Simulation summary

According to r²SCAN, Sn$_{2}$Sc$_{13}$ (space group P$\bar{1}$) has a 3d-projected local density of states at the Fermi level per eV per scandium atom of 1.02, a 5s-projected local density of states at the Fermi level per eV per tin atom of 0.012 and a 5p-projected local density of states at the Fermi level per eV per tin atom of 0.19. At the r2SCAN with HSE06 band edges level, an antimony interstitial in SbO$_{2}$F (space group Cc) (remark: further charges may be stable) shows a N$_{unpaired}$ (q = +5) of 0.00, a N$_{unpaired}$ (q = +4) of 1, a N$_{unpaired}$ (q = +3) of 0.00 and a N$_{unpaired}$ (q = +1) of 0.00. According to r²SCAN, NaBO2 (space group R-3c) (at 300 K) has a lattice thermal conductivity of 1.2 W/mK, a lattice thermal conductivity at a grain size of 100 nm of 1.2 W/mK, a thermal diffusivity due to phonons of 0.50 mm²/s and an isochoric volumetric heat capacity of 2.49 MJ/(m³ K). At the r²SCAN level, WVTa$_{2}$ (space group Fm$\bar{3}$m) shows a logarithmic volume derivative of the magnetic moment of 2.69 and a K of 200 GPa. At the r²SCAN level, ordered HfAsTe$_{0.5}$S$_{0.5}$ (space group Imm2) shows a resistivity–mean free path product along the worst axis of 404 ×10⁻¹⁶ Ω m². At the r2SCAN+rVV10 level, KTl2Pa3S8 (space group R3m) shows a Pa-projected spin moment magnitude from a calculation with spin-orbit coupling of 0.50 Bohr magnetons and a total m$_{s}$ (with SOC) of 1.78 μB per formula unit. According to r²SCAN, InCo$_{2}$Y (space group Pmma) has a K$_{0}$ of 96 GPa. At the r²SCAN level, PdMo$_{4}$Zr$_{9}$ (space group P6$_{3}$/mmc) shows a lightness (L*) of 82, a CIE 1976 a* coordinate of 1, a b* of 2 and a CIE 1976 a,b chroma of 2. At the r2SCAN+rVV10 level, TmKFr$_{2}$Cl$_{6}$ (space group Fm$\bar{3}$m) (remark: 4f levels left out) shows an energy above the convex hull of 0.0 meV per atom, a density of 4.29 g/cm3 and a heat of formation with spin-orbit effects included of -2.533 eV per atom. At the r2SCAN+rVV10 with HSE06 band edges level, interstitial O in TeO2 (space group C2/c) (in the growth that favours it most) (remark: further charges may be stable) shows a defect formation enthalpy with the Fermi energy at midgap of 1.68 eV. At the r²SCAN level, magnesium fluorosilicate (space group Fm$\bar{3}$m) shows an electron occupation of the 3p subshell per silicon atom of 0.6, a barycentre of the filled part of the Si 3p band referenced to the valence band edge E$_{v}$ of -4.48 eV, an electron occupation of the 2p subshell per fluorine atom of 5.7 and a barycentre of the filled part of the F 2p band referenced to the valence band edge E$_{v}$ of -2.14 eV. According to r²SCAN, Pd$_{3}$Bi$_{2}$O$_{8}$ (space group C2/m) has a bismuth electric field gradient (V$_{zz}$) of -7.67 ×10²¹ V/m², an EFG asymmetry parameter η at the Bi site of 0.49, a magnitude of the Bi quadrupole coupling constant of 78.3 MHz and a highest zero-field quadrupole resonance frequency of the Bi nuclei of 12.8 MHz.